| formula | symmetry | system | functional | deformation potential E_def of the valence band [eV] |
|---|---|---|---|---|
| Ba3TaP3O | Pnma | - | strained cells' levels (r²SCAN, without spin-orbit coupling) | 2.5 |
| NaInO2 | R-3m, No. 166 | - | strained cells' levels (r²SCAN, without spin-orbit coupling) | 1.9 |
| CuCd2GaTe4 | I-4, No. 82 | temperature: 300, bands: hse06, carriers: holes, doping: 19 | strained cells' levels (r²SCAN, without spin-orbit coupling) | 1.9 |
| Mg3CdSb8 | C222 | - | strained cells' levels (r²SCAN, without spin-orbit coupling) | 1.6 |
| Na3Cd2Cl7 | Cmc21, No. 36 | - | strained cells' levels (r²SCAN, without spin-orbit coupling) | 0.4 |